Calculated properties

* MgIr8Al7 (No. 221), spin-orbit: if heavy: the Boltzmann equation for a metal (r²SCAN, scaled by Ziman's formula, with PBEsol's spin-orbit correction) phonon-limited resistivity at 77 K by Ziman's formula in r2SCAN, with any correction for spin-orbit coupling 0.25 μΩ cm